First-principles data

r2SCAN meta-GGA gives orthorhombic YScPtCu [No. 38] an ε_1 at 633 nm of -4.6 and an imaginary dielectric function ε_2(633 nm) of 11. r2SCAN meta-GGA predicts that monoclinic La3PtIn [No. 12] has an ε_1 at 633 nm of -5.7 and an imaginary dielectric function ε_2(633 nm) of 19. r2SCAN meta-GGA gives orthorhombic La5NiSn2 [No. 55] an ε_1 at 633 nm of 0.67 and an imaginary dielectric function ε_2(633 nm) of 18. r2SCAN meta-GGA gives tetragonal Sc4MgCu5 [No. 123] an ε_1 at 633 nm of -4.0 and an imaginary dielectric function ε_2(633 nm) of 9.1. r2SCAN meta-GGA gives Sr2CaAu2 [P4/mbm] an ε_1 at 633 nm of -11 and an imaginary dielectric function ε_2(633 nm) of 10. r2SCAN meta-GGA gives cubic VCrMnRu [No. 216] an ε_1 at 633 nm of 14 and an imaginary dielectric function ε_2(633 nm) of 31. r2SCAN meta-GGA gives tetragonal Pd2Zn5 [No. 127] an ε_1 at 633 nm of -8.6 and an imaginary dielectric function ε_2(633 nm) of 11. r2SCAN meta-GGA predicts that La2Zn4AlGe3 [P-4m2] has an ε_1 at 633 nm of 2.6 and an imaginary dielectric function ε_2(633 nm) of 24.